We ran r²SCAN on TiNi14Ga (P4/mmm) and found that its mean Bader atomic volume of titanium is 8.8 Å³, its mean Bader atomic volume of nickel is 11.0 Å³ and its mean Bader atomic volume of gallium is 10.9 Å³.
When ZrSiSe(001) [P4/nmm] on top of BaTiF6(10-10) [R-3m] is calculated with r²SCAN+rVV10, the closest atomic contact across the interface is 2.73 angstrom and the potential step due to the interface dipole is 0.220 eV.
We ran r²SCAN on the strontium nickel tin germanide Sr2Ni4Sn3Ge (P-4m2, no. 115) and found that its Ni 3d orbital occupancy per atom is 9.0, its mean energy of the filled nickel 3d states measured from the Fermi level is -1.70 eV, its Sn 5s orbital occupancy per atom is 1.6, its mean energy of the filled tin 5s states measured from the Fermi level is -7.61 eV, its Sn 5p orbital occupancy per atom is 3.2 and its mean energy of the filled tin 5p states measured from the Fermi level is -2.74 eV.
When a Zr4CN3(210) slab (Pm-3m, no. 221) (top layer ZrN (out of Zr2CN), then Zr2N2 and, on the other side, top layer ZrC (out of Zr2CN), then Zr2N2) is calculated with r²SCAN, the average surface formation energy is 2.44 J/m² and the mean direction-averaged surface stress (tensile positive) is 1.7 N/m.
We ran r²SCAN on the Y-Pd-Ag compound Y3Pd2Ag3 (P-62m, no. 189) and found that its K0 is 82 GPa.
When YHI2 (R3m) is calculated with r²SCAN+rVV10, the hull distance is 0.0 meV per atom, the cohesive energy Ec is 3.79 eV atom⁻¹, the density is 5.38 g/cc and the ΔHf (incl. SOC) is -1.381 eV atom⁻¹.
When KGeO(PO4) (Pna21) is calculated with r²SCAN, the electron band mass is 0.49 mₑ.
When Zr replacing Sc in orthorhombic LaScO3 is calculated with r²SCAN with HSE06 band edges (remark: further charges may be stable), the number of unpaired electrons in the +1 charge state is 0.00 and the number of unpaired electrons in the 0 charge state is 1.
We ran LDA on the magnesium rhodium nickel carbide MgRh2NiC (P4/mmm, no. 123) ((110) plane strained biaxially by -2.4%) and found that its average DOS within approximately ±0.2 eV of the Fermi level is 0.272 states/eV per atom, its E(ε) − E(0) is 16.94 meV per atom and its mean biaxial stress (tension positive) is -9.629 GPa.
When Sc2Pd (Pnma) is calculated with r²SCAN, the bare Drude plasma energy is 2.28 eV, the lowest bare plasma energy over all polarisations is 1.65 eV, the lowest plasmon frequency is 12.60 eV, the quasi-static Q_LSPR (−ε1/ε2) at 633 nm is 0.16, the solar-weighted absorptance of an optically thick sample is 47 % and the VLT (10 nm film) is 35 %.
When p-type carriers in TeS2O8 (C2/m, no. 12) is calculated with r²SCAN + spin-orbit coupling (remark: The holes are so heavy that they may hop rather than move in bands, which the calculation assumes), the Seebeck coefficient (1e+18 cm⁻³ doping, 300 K) is 802 μV/K, the Seebeck coefficient (1e+19 cm⁻³ doping, 300 K) is 603 μV/K, the Seebeck coefficient (1e+20 cm⁻³ doping, 300 K) is 405 μV/K and the Seebeck coefficient (1e+21 cm⁻³ doping, 300 K) is 206 μV/K.
When the Ti-Mo-Zn compound TiMoZn4 (F-43m, no. 216) is calculated with HSE12, the average DOS within approximately ±0.2 eV of the Fermi level is 0.346 states/eV per atom.
We ran r²SCAN on the Mg-Zn-Ga compound Mg3Zn2Ga2 (Immm, no. 71) and found that its reflectance (λ = 450 nm) is 75 %, its reflectance (λ = 550 nm) is 76 %, its reflectance (λ = 633 nm) is 73 % and its reflectance (λ = 650 nm) is 73 %.
We ran GGA-PBEsol on Nb2GeO6 (C2/c, no. 15) and found that its formation energy per atom is -2.4 eV atom⁻¹.
When the hafnium tantalum selenide HfTa2Se6 (C2/m, no. 12) is calculated with PET-OMAD-S (machine-learned potential) (remark: doubtful: it includes the strain energy of another functional's geometry), the formation energy per atom is -1.0 eV atom⁻¹.
When NdScO3(100) [Pnma] on top of BaTiO3(010) [Amm2], fit 2 is calculated with r²SCAN+rVV10, the separation work is 2.75 J/m², the closest atomic contact across the interface is 2.03 angstrom and the potential step due to the interface dipole is 0.0911 eV.
We ran r²SCAN on the silver hafnium fluoride Ag3HfF8 (Pm-3m, no. 221) and found that its CIELAB lightness L* is 32, its a* is -1, its color parameter b* is -6 and its chroma C* is 6.
We ran rVV10 on alpha-KrF2 (6 GPa) and found that its minimum optical phonon frequency ω_min at the Γ point (imaginary modes negative) is 208.1 cm-1.
When AlAsSiSe (P3m1, no. 156) is calculated with rSCAN (remark: doubtful: it includes the strain energy of another functional's geometry), the formation energy per atom is -0.5 eV atom⁻¹.
Experiment gives SrTa2O6 (phase not stated) a band gap of 4.4 eV (powder). When the strontium tantalum oxide SrTa2O6 (C2/m, no. 12) is calculated with GGA-PBEsol, the calculated energy band gap is 4.1 eV.
When the potassium tin fluoride K2SnF6 (P-3m1, no. 164) is calculated with r²SCAN, the V/N is 15 Å³/atom.
When the rubidium lead neptunium chloride RbPb2NpCl8 (P2/m, no. 10) is calculated with r²SCAN+U, the Np 5f orbital occupancy per atom is 4.2, the occupied Np 5f band centre relative to the VBM is -0.31 eV, the Cl 3p orbital occupancy per atom is 5.5 and the occupied Cl 3p band centre relative to the VBM is -2.97 eV.
When Y6SbAs2Se3 (C2/m, no. 12) is calculated with r²SCAN+rVV10, the plasma energy is 3.99 eV, the r.m.s. Fermi speed is 6.73 ×10⁵ m/s, the λ × ρ0 is 21.8 ×10⁻¹⁶ Ω m², the minimum plasma energy ħω_p is 3.49 eV, the largest principal value of ωp is 4.36 eV and the ρλ product along the best axis is 18.5 ×10⁻¹⁶ Ω m².
When the La-Fe-Ir compound La2FeIr2 (Immm, no. 71) is calculated with r²SCAN, the ρλ figure of merit along the worst transport axis is 23.1 ×10⁻¹⁶ Ω m².